DFT results

La2Pd3AgGe4 (P-4m2, #115)
functional: DFT-r2SCAN
density of electronic states at εF: 0.43 per eV per atom

CuGa2AsSe2 (Cmc21)
functional: DFT-r2SCAN
elastic constant C44: 24.6 GPa
elastic constant C55: 26.1 GPa
elastic constant C66: 32.9 GPa

příbramite (copper antimony diselenide)
functional: r2SCAN + spin-orbit coupling
remark: The undoped crystal's own electrons and holes change the coefficient by 10 μV/K or more up to 10¹⁸ per cm³ at 600 K and up to 10²⁰ at 900 K, and the second set's often at heavier doping and lower temperature too. Those values, of which some even have their sign reversed, hang on the gap, and on giving electrons and holes the same relaxation time. r2SCAN usually makes a gap too narrow
undoped electrical conductivity over relaxation time along the a axis at 600 K: 0.024 ×10¹⁸ per Ω m s
undoped electrical conductivity over relaxation time along the a axis at 900 K: 0.40 ×10¹⁸ per Ω m s
ratio of b-axis electrical conductivity to relaxation time at 600 K without doping: 0.030 ×10¹⁸ per Ω m s
ratio of b-axis electrical conductivity to relaxation time at 900 K without doping: 0.54 ×10¹⁸ per Ω m s
conductivity-to-relaxation-time ratio (undoped, c direction, 600 K): 0.0091 ×10¹⁸ per Ω m s
conductivity-to-relaxation-time ratio (undoped, c direction, 900 K): 0.13 ×10¹⁸ per Ω m s

KZn4Sb3O12 (R3, #146), conduction-band electrons
functional: r2SCAN + spin-orbit coupling
S (300 K, doping 1e+18 cm⁻³): -334 μV/K
S (300 K, doping 1e+19 cm⁻³): -152 μV/K
S (300 K, doping 1e+20 cm⁻³): -42 μV/K